Calculations on Ag2HgSI2 (space group Cmc21, No. 36) with r2SCAN+rVV10 yield a volume of the conventional unit cell (24 atoms) of 735.6 Å³.
With r²SCAN, we obtain for Mg4SbPN6 (space group Cm, No. 8) a volume of the unit cell of 292.0 Å³ and a number of formula units Z of 2.